formula & symmetry & system & theory & remark & result \\
\hline
MgPtSn$_{2}$ & Cmcm & - & DFT (r2SCAN) & - & width of the energy range where the principal components of Re ε differ in sign 0.00 eV; absorptive part ε$_{2}$ of the interband dielectric function averaged from 800 to 2500 nm 42 \\
Cd2Ta2O7 & Fd-3m & electrons & HSE06 + spin-orbit coupling & - & maximum PF/τ at 300 K 2.4 ×10¹⁰ W/(m K² s); maximum PF/τ at 600 K 6.7 ×10¹⁰ W/(m K² s); maximum PF/τ at 900 K 12 ×10¹⁰ W/(m K² s) \\
Fd-3m TiW(100) [bcc (100)] on P41212 SiO2(001) & - & - & r2SCAN+rVV10 & - & minimum atom–atom distance between film and substrate 1.87 angstrom \\
BaSr(CO$_{3}$)$_{2}$ & C2/c & hole carriers & r2SCAN + spin-orbit coupling & - & thermoelectric power at 900 K and a carrier density of 1e+18 cm⁻³ 776 μV K⁻¹; thermoelectric power at 900 K and a carrier density of 1e+19 cm⁻³ 577 μV K⁻¹; thermoelectric power at 900 K and a carrier density of 1e+20 cm⁻³ 379 μV K⁻¹; thermoelectric power at 900 K and a carrier density of 1e+21 cm⁻³ 181 μV K⁻¹ \\
C-type Lu$_{2}$Si$_{2}$O$_{7}$ & - & Re replacing Si, 1 out of 6 & DFT (r2SCAN) & doubtful: two programs disagree under PBEsol & substitutional energy 7.43 eV \\
HfZrPt$_{2}$Cu$_{2}$In$_{2}$ & P$\bar{4}$m2 & - & DFT (r2SCAN) & - & real part of the relative permittivity at 633 nm 0.08; imaginary part of the dielectric function at 633 nm 17 \\
Sc$_{3}$Ir$_{2}$Hg$_{3}$ & P$\bar{6}$2m & keeping the Sc$_{3}$Ir$_{2}$Ag$_{3}$ lattice & DFT (PBEsol) & - & c$_{33}$ 164.8 GPa; c$_{44}$ 58.19 GPa; Poisson's ratio (Voigt–Reuss–Hill average) 0.348; aggregate compressional wave velocity V$_{P}$ 4.088 km/s; v$_{t}$ (polycrystal) 1.972 km/s; Debye temperature (elastic) 252.5 K \\
ordered Ge$_{0.5}$Si$_{0.5}$O$_{2}$ & P2/c & temperature: 300, bands: hse06, carriers: electrons, doping: 19 & AMSET (r2SCAN's bands fitted to HSE06's, with spin-orbit coupling) & - & Seebeck coefficient calculated with AMSET at 300 K and an electron concentration of 10¹⁹ cm⁻³ -143 μV K⁻¹; maximum n-type power factor at 300 K (AMSET) 5.5 μW/(cm K²); peak n-type thermoelectric power factor S²σ at 300 K along the most favorable axis, from AMSET 5.6 μW/(cm K²); AMSET peak σS² along the most favourable axis divided by σS² along the least favourable axis at equal n-type doping and 300 K 1.0; maximum figure of merit zT under electron doping at 300 K using an assumed lattice thermal conductivity 0.16 \\
film of Sc$_{3}$InN(110) on SiSe$_{2}$(010) & - & - & r2SCAN+rVV10 & - & minimum atom–atom distance between film and substrate 2.57 angstrom; dipole-induced potential shift at the interface -1.43 eV \\
Zr$_{2}$Cu$_{2}$Al & Cmmm & - & DFT (r2SCAN) & - & g(E$_{F}$) 0.71 per eV per atom \\
HfNiCuIn & F-43m & - & optB86b-vdW & - & atomic volume 15.6 Å³ per atom \\
Sc3AlN & Pm-3m & - & DFT (r2SCAN) & - & mean Sc Bader volume 11.9 Å^3; mean Al Bader volume 35.3 Å^3; mean N Bader volume 14.4 Å^3 \\